{"compound": "AuAg2Pd", "space_group": "P-6m2", "system": "on the lattice of AuAg2In", "method": "DFT (PBEsol)", "intraband plasma frequency ωp (isotropic average) [eV]": 6.558, "unscreened plasma energy in the basal plane [eV]": 6.832, "Drude ħω_p (c-axis component) [eV]": 5.973, "product of resistivity and electron mean free path, averaged over directions [10⁻¹⁶ Ω m²]": 10.95, "(ρλ)_ab [10⁻¹⁶ Ω m²]": 9.752, "ρλ along the c-axis [10⁻¹⁶ Ω m²]": 14.52}
{"compound": "OsZr", "space_group": "#221", "method": "DFT (PBEsol)", "intraband plasma frequency ωp (isotropic average) [eV]": 5.197, "product of resistivity and electron mean free path, averaged over directions [10⁻¹⁶ Ω m²]": 16.75, "Hill-averaged Poisson ratio": 0.298, "polycrystalline longitudinal sound velocity [km/s]": 5.174, "aggregate shear-wave velocity VS [km/s]": 2.777, "Debye temperature (elastic) [K]": 358.2}
{"compound": "YSc₃N", "space_group": "#221", "method": "DFT (PBEsol)", "intraband plasma frequency ωp (isotropic average) [eV]": 4.062, "product of resistivity and electron mean free path, averaged over directions [10⁻¹⁶ Ω m²]": 8.357, "Hill-averaged Poisson ratio": 0.367, "polycrystalline longitudinal sound velocity [km/s]": 5.279, "aggregate shear-wave velocity VS [km/s]": 2.418, "Debye temperature (elastic) [K]": 303.1}
{"compound": "AgCuPt", "space_group": "F-43m", "method": "DFT (r2SCAN)", "intraband plasma frequency ωp (isotropic average) [eV]": 3.369, "product of resistivity and electron mean free path, averaged over directions [10⁻¹⁶ Ω m²]": 20.15, "Hill-averaged Poisson ratio": 0.407, "polycrystalline longitudinal sound velocity [km/s]": 3.751, "aggregate shear-wave velocity VS [km/s]": 1.487, "Debye temperature (elastic) [K]": 196.8}